In the lab, Pd2ZrAl (Fm-3m) shows a = 6.406 Å (L2_1 Heusler, polycrystal, powder XRD).
Q: What does SCAN give for L21 Pd2ZrAl?
A: The a is 6.397 Å.